Calculated properties

## tetragonal AgGa2Se4 (P-42m, no. 111)
r2SCAN+rVV10 results
volume of the conventional unit cell (7 atoms): 174.2 Å³

## CrW5Os2S8 (P1)
PBEsol results
volume of the conventional unit cell: 244.5 Å³
number of formula units Z: 1
volume per atom: 15.28 Å³

## monoclinic LaNbO4 (P21, no. 4)
PBEsol results
volume of the conventional unit cell: 154.6 Å³
number of formula units Z: 2

## orthorhombic Zr6Co4Si3Ge3 (Amm2, no. 38)
PBEsol results
volume of the conventional unit cell: 497.7 Å³
number of formula units Z: 2

## hexagonal SiGe (P63/mmc, no. 194)
r²SCAN results
volume of the conventional unit cell: 71.44 Å³
number of formula units Z: 2

## half-Heusler MgPtSb
r²SCAN results
volume of the conventional unit cell: 248.7 Å³
number of atoms in the cell: 12

## trigonal TiAlSi (P3212, no. 153)
rSCAN results
volume of the conventional unit cell (9 atoms): 137.0 Å³

## rhombohedral CoZnTe2 (R3m, no. 160)
PBEsol results
volume of the conventional unit cell (hexagonal axes): 299.7 Å³
number of formula units Z: 3

## trigonal Hg3Zn3TeS2Se3 (P31m, no. 157)
PET-OMAD-S+D3(BJ) (machine-learned potential) results
volume of the conventional unit cell: 291.6 Å³
number of atoms in the cell: 12
volume per atom: 24.30 Å³

## trigonal ZrSi3S8 (P-3m1, no. 164)
rVV10 results
volume of the conventional unit cell: 238.5 Å³
number of formula units Z: 1

## ThTi2O6 (C2/m)
r²SCAN results
volume of the conventional unit cell (Z = 2): 232.0 Å³

## rhombohedral B5Al2As3Sb4 (R3m, no. 160)
PET-OMAD-S (machine-learned potential) results
volume of the conventional unit cell (hexagonal axes): 772.5 Å³
number of formula units Z: 3